P4/mmm MnIr(112) on Fm-3m YP(100) by r2SCAN+rVV10 → ideal work of separation 2.81 J/m2, shortest nearest-neighbor distance across the interface 2.28 Å, work function of MnIr minus that of YP 0.31 eV
Zr4In3 [P6/mmm] by r²SCAN → Zr–Zr nearest-neighbor distance 2.57 Å, In–In nearest-neighbor distance 2.86 Å, dNN(Zr–In) 3.20 Å